formula & symmetry & method & result \\
\hline
PdPt3Sn8 & Pm-3m & PET-MAD-S 1.6 (machine-learned potential) & unit cell volume 273.6 Å³; number of atoms in the cell 12 \\
BiNbO$_8$Si$_2$ & I-4m2 & PBE & unit cell volume (Z = 2) 284.8 Å³ \\